Simulation summary

Crystal; Symmetry; Method; Remark; Result
tetragonal Ag₂Pt₄MoTi; #115; EAM (force field); -; "unit-cell volume (8 atoms) 125.2 Å³; volume per atom 15.65 Å³"
monoclinic Ru₃TiO₈; #12; GFN1-xTB (tight binding); -; "unit-cell volume 244.3 Å³; number of atoms in the cell 24; volume per atom 10.18 Å³"
tetragonal ZnZr₃; #129; r²SCAN; -; "unit-cell volume 168.6 Å³; number of atoms in the cell 8"
monoclinic In₆B; #12; r²SCAN; -; "unit-cell volume 3346 Å³; number of atoms in the cell 140; volume per atom 23.90 Å³"
monoclinic Ti₂LiC; #8; HSE06; -; unit-cell volume (Z = 2) 120.6 Å³
hcp Ag; -; revPBE+D3(BJ); -; unit-cell volume (2 atoms) 33.07 Å³
Cu4CrTeBr6; I-4m2; r²SCAN+U; -; "unit-cell volume 703.7 Å³; number of formula units Z 2"
Mg2HgO3; P42/mmc; r²SCANh; -; "unit-cell volume (Z = 2) 201.3 Å³; volume per atom 16.78 Å³"
tetragonal Ni₃CoGe₂Si₂; #99; PBEsol; -; "unit-cell volume 95.49 Å³; number of formula units Z 1; volume per atom 11.94 Å³"
B2 SrTe; -; TPSS; -; unit-cell volume (2 atoms) 68.21 Å³
tetragonal Au₂Ta₃; #139; EAM (force field); doubtful: it relaxed to a cell whose proportions differ from the given one's by over 8%; "unit-cell volume 182.5 Å³; number of atoms in the cell 10; volume per atom 18.25 Å³"
rhombohedral VMo₄ZrN₆; #146; r²SCAN+SOC; -; "unit-cell volume (hexagonal axes) 362.6 Å³; number of formula units Z 3"